Calculated properties

Sr2CuIn3 (Cm) | r2SCAN+SOC | unit-cell volume (12 atoms) 329.0 Å³
cubic InAgCs<sub>2</sub>Cl<sub>6</sub> | PBE | unit cell volume (Z = 4) 1207 Å³
CoLa<sub>3</sub> (Cmcm, No. 63) | r2SCAN | unit-cell volume (Z = 4) 490.1 Å³ | volume per atom 30.63 Å³
AuFr<sub>5</sub>PoO<sub>2</sub> (P4/mmm, No. 123) | r2SCAN+rVV10 | cell volume 365.7 Å³ | number of formula units Z 1 | volume per atom 40.63 Å³
Fe2RuZn (Fm-3m) | PBEsol | unit cell volume 199.1 Å³ | number of formula units Z 4 | volume per atom 12.44 Å³
TaCr2 (Fd-3m) | PBEsol | conventional cell volume 323.1 Å³ | number of formula units Z 8
Sn<sub>3</sub>Pt<sub>2</sub>Pb<sub>3</sub>O<sub>16</sub> (P2, No. 3) | HSEsol | unit cell volume 284.6 Å³ | number of formula units Z 1
PtK<sub>2</sub>C<sub>2</sub> (P-3m1, No. 164) | LDA | volume of the conventional unit cell (Z = 1) 110.2 Å³ | volume per atom 22.03 Å³
Ti3Mo2Cu (P4/mmm) | r2SCAN-L | unit cell volume 92.82 Å³ | number of formula units Z 1 | volume per atom 15.47 Å³
Ta<sub>4</sub>AuCo<sub>2</sub>Se<sub>12</sub> (C2/m, No. 12) | r2SCAN+rVV10 | volume of the unit cell 816.2 Å³ | number of formula units Z 2
Mn5Rh4Te5 (I-4) | r2SCAN | unit cell volume (Z = 2) 563.9 Å³
defect chalcopyrite Ga<sub>2</sub>ZnSe<sub>4</sub> | PET-OMAD-S (machine-learned potential) | unit cell volume 329.1 Å³ | number of atoms in the cell 14
InWTi<sub>2</sub> (Fm-3m, No. 225) | r2SCAN | cell volume (Z = 4) 273.6 Å³
CuS2 (P2/m) | r2SCAN+rVV10 | unit cell volume (12 atoms) 198.8 Å³ | volume per atom 16.57 Å³
GaSeI (C2/m, No. 12) | r2SCAN+D3(BJ) | unit-cell volume 382.7 Å³ | number of formula units Z 4
C21H30CuF6Sb (R3) | r2SCAN+rVV10 | unit cell volume (hexagonal axes, Z = 3) 1481 Å³
RhSi (Pnma) | r2SCAN | cell volume V (Z = 4) 109.2 Å³
LaSF (R-3m, No. 166) | PBEsol | cell volume (hexagonal axes) 406.4 Å³ | number of atoms in the cell 18
Ta<sub>3</sub>Sr<sub>2</sub>NaO<sub>9</sub> (P-3m1, No. 164) | r2SCAN+rVV10 | unit cell volume (15 atoms) 191.2 Å³
Au<sub>2</sub>Pd<sub>3</sub>Fe (Cmmm, No. 65) | r2SCAN | volume of the unit cell 371.5 Å³ | number of atoms in the cell 24 | volume per atom 15.48 Å³
CuGeO<sub>3</sub> (C2/m, No. 12) | r2SCAN+U+rVV10 | cell volume 986.4 Å³ | number of atoms in the cell 80 | volume per atom 12.33 Å³
Rb<sub>4</sub>ICl<sub>3</sub> (Im-3m, No. 229) | r2SCAN+rVV10 | unit cell volume 529.0 Å³ | number of formula units Z 2
Bi<sub>2</sub>Cs<sub>3</sub>I<sub>6</sub>Cl<sub>3</sub> (P-3m1, No. 164) | r2SCAN-L | cell volume 607.6 Å³ | number of atoms in the cell 14
CdZnHg<sub>6</sub>Te<sub>8</sub> (P1, No. 1) | LDA | conventional cell volume 509.6 Å³ | number of formula units Z 1
Tm<sub>2</sub>Sr<sub>3</sub>Si<sub>5</sub> (P2<sub>1</sub>/m, No. 11) | r2SCAN | volume of the unit cell (Z = 2) 488.4 Å³ | volume per atom 24.42 Å³
InNa<sub>2</sub>SbS<sub>4</sub> (R-3m, No. 166) | r2SCANh | volume of the conventional unit cell (hexagonal axes) 522.7 Å³ | number of formula units Z 3
CsLiSO4 (P63) | PBEsol+D3 | unit-cell volume (Z = 2) 225.2 Å³ | volume per atom 16.08 Å³
B6NP3Sb2 (P3m1) | MACE-MPA-0 (machine-learned potential) | volume of the conventional unit cell (12 atoms) 153.8 Å³
Co<sub>4</sub>TaYB<sub>4</sub> (P4/mmm, No. 123) | r2SCAN | volume of the conventional unit cell 105.7 Å³ | number of formula units Z 1
Cr<sub>4</sub>TiZr (P-3m1, No. 164) | r2SCAN | volume of the conventional unit cell (12 atoms) 173.3 Å³
body-centered cubic Sn | vdW-DF2 | cell volume (2 atoms) 67.24 Å³
Mo<sub>4</sub>B<sub>2</sub>SnGe (P-6m2, No. 187) | LDA | conventional cell volume 109.7 Å³ | number of formula units Z 1